Simulation summary

formula  symmetry  theory  conventional cell volume [Å³]  number of atoms in the cell  volume per atom [Å³]
RuCuAl6  #225  r2SCAN meta-GGA  456.4  32  14.26